Calculated properties

Task: estimate the r2SCAN meta-GGA result for ScNiGaN (P4/nmm).
Answer: wavelength of the reflectance dip 730 nm and minimum reflectance of the dip 38 %

Task: estimate the r2SCAN meta-GGA result for hexagonal NZr (P6_3/mmc, No. 194).
Answer: wavelength of the reflectance dip 450 nm and minimum reflectance of the dip 30 %

Task: estimate the r2SCAN meta-GGA result for tetragonal Al2CuRh (P4/mmm, No. 123).
Answer: wavelength of the reflectance dip 510 nm and minimum reflectance of the dip 32 %

Task: estimate the r2SCAN meta-GGA result for BaCa2PdO5 (Immm).
Answer: wavelength of the reflectance dip 570 nm and minimum reflectance of the dip 15 %

Q: What does r2SCAN meta-GGA give for tetragonal Fe4Rh (I4/m, No. 87)?
A: The wavelength of the reflectance dip is 400 nm and the minimum reflectance of the dip is 51 %.

Task: estimate the r2SCAN meta-GGA result for rhombohedral Mg2Pd3Sn2 (R3m, No. 160).
Answer: wavelength of the reflectance dip 480 nm and minimum reflectance of the dip 22 %

Q: What does r2SCAN meta-GGA give for tetragonal GaRh4Zn3 (P4/mmm, No. 123)?
A: The wavelength of the reflectance dip is 610 nm and the minimum reflectance of the dip is 47 %.

Task: estimate the r2SCAN meta-GGA result for orthorhombic Ga3SnY2 (Pmm2, No. 25).
Answer: wavelength of the reflectance dip 390 nm and minimum reflectance of the dip 46 %

Q: What does r2SCAN meta-GGA give for tetragonal Al4Ba2PdSi3 (P-4m2, No. 115)?
A: The wavelength of the reflectance dip is 570 nm and the minimum reflectance of the dip is 48 %.

Q: What does r2SCAN meta-GGA give for hexagonal Ga3La2Mg6 (P-62m, No. 189)?
A: The wavelength of the reflectance dip is 470 nm and the minimum reflectance of the dip is 54 %.

Task: estimate the r2SCAN meta-GGA result for orthorhombic Al2Sc3Zn9 (Immm, No. 71).
Answer: wavelength of the reflectance dip 420 nm and minimum reflectance of the dip 49 %

Q: What does r2SCAN meta-GGA give for Sc4Pt2Ag (R-3m)?
A: The wavelength of the reflectance dip is 400 nm and the minimum reflectance of the dip is 30 %.

Q: What does r2SCAN meta-GGA give for orthorhombic Si3Sr3Zn2 (Cmcm, No. 63)?
A: The wavelength of the reflectance dip is 720 nm and the minimum reflectance of the dip is 41 %.

Q: What does r2SCAN meta-GGA give for cubic AlCoHfNi (F-43m, No. 216)?
A: The wavelength of the reflectance dip is 420 nm and the minimum reflectance of the dip is 33 %.

Task: estimate the r2SCAN meta-GGA result for tetragonal C2Mn2Sr (I4/mmm, No. 139).
Answer: wavelength of the reflectance dip 410 nm and minimum reflectance of the dip 27 %

Q: What does r2SCAN meta-GGA give for tetragonal Al4PtSr2Zn3 (P-4m2, No. 115)?
A: The wavelength of the reflectance dip is 400 nm and the minimum reflectance of the dip is 48 %.

Q: What does r2SCAN meta-GGA give for BaCa5Mg4 (P4/mmm)?
A: The wavelength of the reflectance dip is 500 nm and the minimum reflectance of the dip is 55 %.

Task: estimate the r2SCAN meta-GGA result for orthorhombic CaS6Y4 (Cmcm, No. 63).
Answer: wavelength of the reflectance dip 520 nm and minimum reflectance of the dip 7 %

Q: What does r²SCAN+rVV10 give for tetragonal NdTe2 (P4/nmm, No. 129)?
A: The wavelength of the reflectance dip is 580 nm and the minimum reflectance of the dip is 25 %.

Task: estimate the r2SCAN meta-GGA result for hexagonal DyRh3Si2 (P6/mmm, No. 191).
Answer: wavelength of the reflectance dip 420 nm and minimum reflectance of the dip 36 %

Task: estimate the r2SCAN meta-GGA result for tetragonal IrRh2Zr (P4/mmm, No. 123).
Answer: wavelength of the reflectance dip 530 nm and minimum reflectance of the dip 45 %

Q: What does r2SCAN meta-GGA give for orthorhombic CaIn2Pd (Cmcm, No. 63)?
A: The wavelength of the reflectance dip is 570 nm and the minimum reflectance of the dip is 50 %.

Q: What does r2SCAN meta-GGA give for YMg5Ir (Cmcm)?
A: The wavelength of the reflectance dip is 510 nm and the minimum reflectance of the dip is 59 %.

Q: What does r2SCAN meta-GGA give for CaP5 (P21/m)?
A: The wavelength of the reflectance dip is 560 nm and the minimum reflectance of the dip is 30 %.